| Compound | Space group | Functional | Remark | Result |
|---|---|---|---|---|
| PSbSe | P4/nmm, No. 129 | HSE06+D3(BJ) | - | cell volume V (Z = 2) 124.0 Å³ |
| BCsN2Na2 | I4/mmm, No. 139 | PET-MAD-S 1.6 (machine-learned potential) | - | unit cell volume (12 atoms) 198.0 Å³ |
| CsNO3 | R3m, No. 160 | MACE-MPA-0 (machine-learned potential) | - | unit cell volume (hexagonal axes) 339.5 Å³; number of atoms in the cell 15 |
| InNi3Si2 | P6/mmm, No. 191 | LDA | - | unit-cell volume (6 atoms) 80.03 Å³ |
| NbPt | Pm-3m, No. 221 | r2SCAN+rVV10 | - | cell volume V (2 atoms) 33.59 Å³ |
| Sb7Ti2Zr8 | Pnnm, No. 58 | r²SCAN | - | unit-cell volume 738.1 Å³; number of atoms in the cell 34 |
| ScAg2 | Cmcm | r²SCAN | - | unit cell volume 226.0 Å³; number of atoms in the cell 12; volume per atom 18.83 Å³ |
| AsIn2N | Cm, No. 8 | GGA-PBEsol | - | volume of the unit cell (24 atoms) 500.9 Å³; volume per atom 20.87 Å³ |
| Ge5P6Se5 | Pm, No. 6 | r2SCAN+rVV10 | - | unit cell volume (Z = 4) 1450 Å³ |
| IrNb3Te6 | P6322, No. 182 | r²SCAN | - | unit cell volume (Z = 2) 485.2 Å³ |
| VW4Si2B | I4/mcm | r²SCAN | - | unit cell volume (32 atoms) 418.9 Å³ |
| GeHfO8Zr2 | I-4, No. 82 | GGA-PBEsol | - | volume of the conventional unit cell (24 atoms) 259.5 Å³; volume per atom 10.81 Å³ |
| Bi2CoHfO6 | P21/c, No. 14 | r2SCAN+U | - | unit cell volume (Z = 2) 260.0 Å³; volume per atom 13.00 Å³ |
| C18H22Cl4N10O3Re2 | C2/m, No. 12 | r2SCAN+rVV10 | - | unit cell volume (Z = 2) 1348 Å³ |
| Gd3OTi | P-4m2, No. 115 | GGA-PBEsol | doubtful | unit cell volume 107.0 Å³; number of atoms in the cell 5 |
| Ti2ZrAl6 | P6/mmm | revTPSS | - | cell volume V 148.7 Å³; number of formula units Z 1 |
| AgSe2Tb | P212121, No. 19 | r²SCAN | - | unit cell volume 400.3 Å³; number of atoms in the cell 16; volume per atom 25.02 Å³ |
| K3B3O4(OH)4·2H2O | Cmc21, No. 36 | r²SCAN | - | unit cell volume (Z = 4) 954.2 Å³ |
| Al3Ta | C2/m, No. 12 | r²SCAN | - | unit-cell volume 268.2 Å³; number of formula units Z 4 |
| GaInSSe | Cm, No. 8 | MACE-MPA-0+D3(BJ) (machine-learned potential) | - | unit cell volume (8 atoms) 189.0 Å³ |
| F6InSrV | P312, No. 149 | GGA-PBEsol | - | unit cell volume 163.2 Å³; number of atoms in the cell 9; volume per atom 18.13 Å³ |
| VCl2 | Pmma | r2SCAN+U | - | volume of the conventional unit cell 135.3 Å³; number of formula units Z 2 |
| Al8Mn4Th | I4/mmm, No. 139 | r²SCAN | - | volume of the unit cell (Z = 2) 415.5 Å³ |
| Bi2LuY | C2/m, No. 12 | r2SCAN+SOC | - | unit cell volume 243.7 Å³; number of atoms in the cell 8 |